Computed values

r2SCAN predicts that Hf2TiPd4As4 [Pm, No. 6] (remark: metallic, and in good metals electrons carry most of the heat) has a ratio of bulk to shear moduli (K/G) of 2.57, a speed of longitudinal sound waves of 4.64 km/s, a shear wave velocity of 2.35 km/s, an average sound speed v_avg of 2.63 km/s, a θ_Debye of 302 K and a κ_min of 0.77 W m⁻¹ K⁻¹.

r2SCAN predicts that Sc5Pd3 [P6_3/mcm, No. 193] has a volumetric mass density of 5.75 g cm⁻³.

r2SCAN with HSE06 band edges predicts that a S-on-Zn antisite defect (S_Zn) in Hg2ZnS3 [Cmc2_1, No. 36] (Δμ at the growth limit of lowest defect ΔHf) (remark: further charges may be stable) has a formation energy (charge +4, Fermi level at VBM) of 0.80 eV, a formation energy (charge +3, Fermi level at VBM) of 0.48 eV, a formation energy (charge +2, Fermi level at VBM) of 0.61 eV, a formation energy (charge +1, Fermi level at VBM) of 1.04 eV and a formation energy (charge 0, Fermi level at VBM) of 1.87 eV.

r2SCAN gives KY2CuS4 [Cmcm, No. 63] a shear modulus G of 34.7 GPa, a Young modulus of 86.8 GPa, a Poisson ratio of 0.25, a volumetric mass density of 3.73 g cm⁻³, a bulk modulus of elasticity of 57.4 GPa and an A^U of 0.29.